Calculated properties

Formula & Space group & Case & Theory & Calculated band gap [eV] & lab value \\
\hline
Al$_{3}$GaBP$_{5}$ & Cm, no. 8 & +1% uniaxial strain parallel to [001] & HSE & 1.79 & - \\
SnPbSi$_{6}$C$_{4}$Ge$_{4}$ & Amm2, no. 38 & - & HSE & 0.00 & - \\
FePd$_{12}$Cu$_{3}$ & P4/mmm, no. 123 & - & r²SCAN & 0.00 & - \\
Cd$_{12}$Ge$_{17}$B$_{8}$O$_{58}$ & P$\bar{4}$, no. 81 & - & LAK & 2.64 & Cd12Ge17B8O58 (phase not stated): band gap = 4.27 eV (powder) \\
Mn$_{2}$CoGeC & P4/mmm, no. 123 & - & r²SCAN & 0.00 & - \\
Ba$_{3}$V$_{4}$(PO$_{4}$)$_{6}$ & P2$_{1}$, no. 4 & - & HSE & 3.09 & - \\
Sc2Rh4Pd2B & I4/mmm & - & r²SCAN & 0.00 & - \\
(PCl$_{6}$)(P$_{5}$N$_{4}$Cl$_{12}$) & P2$_{1}$/m, no. 11 & - & r2SCAN+rVV10 & 2.38 & - \\
Zr2CN & Pmmn & - & HISS & 0.00 & - \\
CsNaPbF$_{6}$ & P312, no. 149 & - & HSE & 5.76 & - \\
Ca3In2O6 & I4/mmm & at 12 GPa & HSE & 2.58 & - \\
Na$_{3}$La$_{2}$AcTe$_{6}$ & C2/m, no. 12 & - & HSE & 2.17 & - \\
Sc$_{3}$HfIr$_{4}$ & I4/mmm, no. 139 & - & r²SCAN & 0.00 & - \\
EuGa2Sb2O7 & R32 & - & HSE & 1.43 & - \\
Al2BiP & I-42d & - & HSE & 1.45 & - \\
RbMgBiCl6 & P312 & at 4.5 GPa & r2SCAN0 & 5.90 & - \\
PbLaPSe & R3m, no. 160 & - & GGA-PBEsol & 0.77 & - \\
YPtGa$_{4}$ & P$\bar{1}$, no. 2 & - & r²SCAN & 0.00 & - \\
Rh$_{5}$NiIn$_{6}$ & P2/m, no. 10 & - & HSEsol & 0.00 & - \\
Ag$_{2}$CdSnSeSTe$_{2}$ & Cm, no. 8 & - & HSE & 0.47 & - \\
CsNaAl$_{2}$Br$_{8}$ & R$\bar{3}$, no. 148 & - & HSE & 5.66 & - \\
KNF$_{5}$ & P$\bar{1}$, no. 2 & - & HSE & 4.50 & - \\
Sn$_{3}$Ge$_{2}$C & I$\bar{4}$m2, no. 119 & +2% uniaxial deformation along [001], cell otherwise fixed & optB88-vdW & 0.00 & - \\
Sc3ZrNi2 & P4/mmm & on the lattice of Sc3ZrPd2 & HSE & 0.00 & - \\